Calculated properties

* Bi2Sr2O2Se3 (C2/m), H(i) center, in the growth that favours it most: r2SCAN with HSE06 band edges E_form at the VBM (q = +1) -0.02 eV, E_form at the VBM (q = -1) 2.53 eV
* Y3N2 (R-3m), (0001) surface: DFT-r2SCAN WF 3.54 eV
* V2Mn3O8 (Cmce): r2SCAN+U specific heat cv at 298 K 0.625 J g⁻¹ K⁻¹
* CuBaRbCl4 (P2_1/m): r2SCAN+rVV10 calculated Eg 3.09 eV
* CuTiHf (P4/nmm): DFT-PBEsol average volume per atom 16.4 A^3/atom
* AlGaScN3 (P3m1): DFT-PBEsol min. optical phonon freq. at Γ (imag. as negative) 134.8 cm^-1, relative permittivity εr (electronic contribution, averaged over directions) 8.001, lattice thermal conductivity (κxx + κyy + κzz)/3 at room temperature 10.69 W/mK, lattice thermal conductivity perpendicular to the c axis at room temperature 11.88 W/mK, κL,c(300 K) 8.290 W/mK, mean phonon thermal conductivity κph at room temperature, excluding phonon-isotope scattering 10.72 W/mK
* FeTl3F6 (P2_1/c): DFT-HSE06 calculated Eg 4.00 eV
* CrMgF5 (C2/c): DFT-HSE06 largest magnitude of the magnetisation integrated over one Cr-centred atomic sphere 2.40 μB
* Bi2Ni (C2/m): DFT-r2SCAN critical temperature for superconductivity with Coulomb parameter μ* = 0.10 1.2 K, critical temperature for superconductivity with Coulomb parameter μ* = 0.16 0.40 K
* orthorhombic Bi2SiO5 (Cmc2_1), (310) surface plane: r2SCAN+rVV10 surface energy γ 0.88 J m⁻²
* BaAu2P4 (Fddd), -1% biaxial strain in the (010) plane: DFT-HSE06 min. optical phonon freq. at Γ (imag. as negative) 22.83 cm^-1
* ScAgF4 (P2_1/c): DFT-r2SCAN frequency of the highest phonon mode 630 cm^-1, highest zone-center longitudinal optical phonon frequency 630 cm^-1, first moment of the normalized phonon density of states 236 cm^-1, ΘD from the first moment of the phonon DOS 453 K, maximum phonon gap 0 cm^-1, zero-point energy correction 44.0 meV per atom
* NpTl2Cl6 (P2_1/c): r2SCAN+rVV10 size of the spin moment per neptunium atom with spin-orbit interaction included 2.71 μB, net μ_spin (SOC) 2.87 μB per formula unit
* TaKO3 (C2/c), neutral V(Ta) center (4-fold site), 40-atom cell, from the pure elements: DFT-r2SCAN formation energy E_f 12.22 eV
* double perovskite PtCoLa2O6: DFT-PBEsol compression modulus 177 GPa
* amorphous Zr63Bi26Nb6Ta5 oxide: r2SCAN+rVV10 (remark: a learned potential made the glass) mass per unit volume 6.523 g cm⁻³, tensile modulus 109.706 GPa, cation coordination number (mean) 6.194, avg. bond length 2.166 Å, per-atom formation energy -3.043 eV per atom
* amorphous Si58Sr35Ba7 oxide: r2SCAN+rVV10 (remark: a learned potential made the glass) volumetric mass density 3.45 g cm⁻³
* Ge substituting for Ga or In at the In0.5Ga0.5P/GaAs(001) interface, 1.56×10¹⁴ per cm²: DFT-r2SCAN dopant energy at the interface relative to that in bulk GaAs -0.05 eV, dopant energy at the interface relative to that in bulk In0.5Ga0.5P -0.10 eV, energy change on moving the impurity from the interior of GaAs to the interior of In0.5Ga0.5P 0.05 eV
* Ag2Pd2Sr3Ge4 (Immm): DFT-r2SCAN interband ε2 at 0.5 eV 22, interband ε2 at 0.75 eV 20, interband ε2 at 1 eV 17, interband ε2 at 1.25 eV 26, interband ε2 at 1.5 eV 20, interband ε2 at 2 eV 10
* C12H18O4 (Cc): r2SCAN+rVV10 E_hull 204 meV per atom, E_coh per atom 4.56 eV per atom, crystal density 1.36 g cm⁻³
* Ga3RhSc2 (P6_3/mmc): DFT-r2SCAN shortest Rh–Ga distance 2.59 Å, shortest Sc–Ga distance 2.95 Å
* Mg2ZrS4 (Cmcm): DFT-r2SCAN Pugh's ductility index (B/G) 1.83, longitudinal acoustic velocity 6.41 km/s, shear sound velocity 3.61 km/s, vm 4.01 km/s, TD 449 K, amorphous limit of the lattice thermal conductivity 1.1 W/mK
* Ti3Fe2Ga (P4/mmm): DFT-r2SCAN net magnetization 0.00 μB/atom
* MoSe2 (P-6m2): r2SCAN+rVV10 E_hull 26 meV per atom, E_coh per atom 4.53 eV per atom, crystal density 6.23 g cm⁻³ [observed: MoSe2 (P63/mmc): cohesive energy 4.55 eV per atom (heats of formation); MoSe2 (hexagonal, P63/mmc): density 6.9 g/cm³ (298 K)]
* Sn3Pt2PdLa2Ca (Amm2): DFT-r2SCAN compression modulus 92 GPa
* GaZr6Sb2 (P-62m): DFT-r2SCAN calculated Eg 0.00 eV
* NbBiBa2O6 (R-3), (10-14) surface plane: DFT-r2SCAN surface energy γ 0.64 J m⁻²
* NaK3Si4 (P2_1/c): DFT-r2SCAN elastic stiffness C11 34.3 GPa, elastic stiffness C12 7.2 GPa, elastic stiffness C13 12.9 GPa, elastic stiffness C22 34.9 GPa, elastic stiffness C23 14.0 GPa, elastic stiffness C33 27.8 GPa
* InRhHf4 (P4/mmm): DFT-r2SCAN Hf-5d N(EF) per eV per Hf atom 0.55, Rh-4d N(EF) per eV per Rh atom 0.38, In-5s N(EF) per eV per In atom 0.024, In-5p N(EF) per eV per In atom 0.35
* Zn6Au2Ba (P4/mmm): DFT-r2SCAN shortest Au–Zn distance 2.63 Å, nearest-neighbour Zn–Zn distance 2.68 Å, shortest Ba–Au distance 3.41 Å
* GaZn2Cd (P4/mmm): DFT-r2SCAN (remark: doubtful) average vF 13.63 10⁵ m/s
* F-43m InSb(110)/F-43m InP(110): r2SCAN+rVV10 with HSE06 band edges valence band discontinuity ΔEv (positive if higher in InSb) 0.528 eV, conduction band discontinuity ΔEc (positive if higher in InSb) -0.765 eV